Sr4CdCuP2As2 (Pm) / PBEsol / cell volume V (Z = 1) 272.7 Å³ / volume per atom 27.27 Å³
In5GaP6 (P-4m2, No. 115) / PET-OMat-S+D3(BJ) (machine-learned potential) / cell volume V (Z = 1) 295.4 Å³
InGa2ScN4 (P3m1, No. 156) / PBEsol / cell volume V (8 atoms) 104.7 Å³
NbIr (P4/mmm) / SCAN / cell volume V 30.91 Å³ / number of formula units Z 1
SbPbF7 (P-1, No. 2) / r²SCAN+rVV10 / cell volume V 243.1 Å³ / number of atoms in the cell 18
Mg3Ni3P4 (P-43m, No. 215) / MACE-MPA-0 (machine-learned potential) / cell volume V (10 atoms) 165.8 Å³
AgCuZnGeTe4 (I-4, No. 82) / r²SCAN+rVV10 / cell volume V (Z = 2) 452.6 Å³
SnBrF (Pnma, No. 62) / r2SCAN / cell volume V (Z = 4) 327.4 Å³ / volume per atom 27.28 Å³
Cu2Al (P4/nmm, No. 129) / AM05 / cell volume V 79.21 Å³ / number of atoms in the cell 6 / volume per atom 13.20 Å³
CGe2Si7 (R3m, No. 160) / PBE / cell volume V (hexagonal axes, 30 atoms) 569.1 Å³
NdNiGe (Pnma, No. 62) / PBEsol / cell volume V 220.2 Å³ / number of atoms in the cell 12
ordered Bi2Te0.5Se2.5 (R3m, No. 160) / PBE+D3(BJ) / cell volume V (hexagonal axes, 30 atoms) 868.5 Å³
SrYAu2Zn2 (C2/m) / SG4 / cell volume V 267.2 Å³ / number of atoms in the cell 12
Y6Rh2Al5GaGe4 (Amm2, No. 38) / PBEsol / cell volume V 689.7 Å³ / number of formula units Z 2
rhodium metal / GFN1-xTB (tight binding) / cell volume V 56.93 Å³ / number of atoms in the cell 4
Ti3VN4 (Pm-3m, No. 221) / SCAN / cell volume V 75.49 Å³ / number of formula units Z 1
MgZn3O4 (P3m1) / PBEsol / cell volume V 94.89 Å³ / number of formula units Z 1 / volume per atom 11.86 Å³
Th4Si3S (I4/mmm, No. 139) / r2SCAN / cell volume V (Z = 2) 428.0 Å³
Sr2Ir (Fm-3m) / OFR2 / cell volume V 367.7 Å³ / number of atoms in the cell 12
Rh3Pd3Zn3InGa2 (Cmm2, No. 35) / MACE-MPA-0 (machine-learned potential) / cell volume V 354.6 Å³ / number of atoms in the cell 24 / volume per atom 14.77 Å³
CuAuO2 (R-3m, No. 166) / SevenNet-0 (machine-learned potential) / cell volume V (hexagonal axes, Z = 3) 168.3 Å³
Mn2CoSn (F-43m, No. 216) / HSE06 / cell volume V 244.0 Å³ / number of atoms in the cell 16
zinc(II) oxide (Pbca, No. 61) / MACE-MPA-0 (machine-learned potential) / cell volume V 208.5 Å³ / number of formula units Z 8 / volume per atom 13.03 Å³
RbZn2Sb2 (I4/mmm) / r2SCAN / cell volume V 289.6 Å³ / number of atoms in the cell 10
YZrB4 (P6/mmm, No. 191) / r2SCAN / cell volume V (Z = 1) 66.78 Å³
rhombohedral LN (R3c, No. 161) / WC / cell volume V (hexagonal axes) 318.9 Å³ / number of formula units Z 6
IrCuAl (Fmmm, No. 69) / PBEsol / cell volume V 326.4 Å³ / number of formula units Z 8
cubic CABB / PBEsol / cell volume V 1400 Å³ / number of atoms in the cell 40 / volume per atom 35.01 Å³
Sc4CoPd2Zn (R-3m, No. 166) / PBEsol / cell volume V (hexagonal axes) 405.2 Å³ / number of formula units Z 3
Ga2Se5 (C2/m) / r²SCAN+rVV10 / cell volume V 348.2 Å³ / number of formula units Z 2
Co4GeSi3 (P21, No. 4) / GFN1-xTB (tight binding) / cell volume V 185.4 Å³ / number of formula units Z 2
CuSnO2 (P4mm, No. 99) / r²SCAN+D3(BJ) (remark: doubtful: it relaxed to a cell whose proportions differ from the given one's by over 8%) / cell volume V (4 atoms) 64.30 Å³